First-principles data

1. Sc₈AsPBi₆ (space group Immm): BEEF-vdW unit cell volume 824.0 Å³, number of formula units Z 2, volume per atom 25.75 Å³
2. Sr₂CoIrIn₄ (space group Amm2): GGA-PBEsol unit cell volume 368.1 Å³, number of formula units Z 2
3. AlIn₃NPAs₂ (space group Amm2): r²SCAN conventional cell volume 360.1 Å³, number of atoms in the cell 16
4. MgZn4Se3Te2 (space group R3m): PW91 unit cell volume (hexagonal axes) 815.3 Å³, number of formula units Z 3